Simulation summary

Formula & Symmetry & Theory & Magnetic anisotropy energy [meV per magnetic atom] & Magnetic hardness parameter & Bound on the energy product [kJ/m³] & Spin magnetisation [T] \\
\hline
CrNi$_{2}$Rh & No. 123 & r2SCAN with spin–orbit coupling & 0.11 & 3.61 & 22 & 0.33 \\